Computed values

Task: estimate the DFT (r2SCAN) result for CoScSi (Pnma, No. 62).
Answer: unit-cell volume 174.0 Å³, number of atoms in the cell 12 and volume per atom 14.50 Å³

Q: What does BEEF-vdW give for Bi2PbS4 (R-3m, No. 166)?
A: The unit-cell volume (hexagonal axes, Z = 3) is 596.1 Å³.

Q: What does r2SCANh give for CdS2O7 (P21/c)?
A: The unit-cell volume (Z = 4) is 607.2 Å³.

Q: What does SG4 give for Zn6Cu2Ag2LuLa (Imm2, No. 44)?
A: The unit-cell volume is 405.9 Å³ and the number of atoms in the cell is 24.

Task: estimate the SevenNet-0 (machine-learned potential) result for Bi2TaNbO8 (Pm).
Answer: unit-cell volume (12 atoms) 177.0 Å³

Task: estimate the SevenNet-l3i5 (machine-learned potential) result for Tl3Co (P42/mnm, No. 136).
Answer: unit-cell volume 392.4 Å³, number of formula units Z 4 and volume per atom 24.53 Å³

Q: What does DFT (PBE) give for TiHfSr2O6 (P4/mmm, No. 123)?
A: The unit-cell volume is 132.1 Å³, the number of formula units Z is 1 and the volume per atom is 13.21 Å³.

Task: estimate the DFT (r2SCAN) result for Al2GaV (P42/mmc, No. 131).
Answer: unit-cell volume 114.2 Å³ and number of atoms in the cell 8

Task: estimate the DFT (PBEsol) result for Cr2Al3 (P4132).
Answer: unit-cell volume 268.6 Å³ and number of formula units Z 4

Q: What does r2SCAN+rVV10 give for vacancy-ordered double perovskite Cs2SnBr6 (Fm-3m)?
A: The unit-cell volume (36 atoms) is 1252 Å³.

Q: What does SevenNet-0+D3(BJ) (machine-learned potential) give for TiZrPb2O6 (P4/mmm, No. 123)?
A: The unit-cell volume is 135.6 Å³ and the number of atoms in the cell is 10.

Q: What does AM05 give for Zn2HgCdTe4 (P-42m, No. 111)?
A: The unit-cell volume is 251.5 Å³, the number of formula units Z is 1 and the volume per atom is 31.44 Å³.